## Ni₂Ba₂Ge (R-3m, no. 166)
r²SCAN+rVV10 results
imaginary part of the interband dielectric function at 3 eV: 7.6
imaginary part of the interband dielectric function at 5 eV: 4.4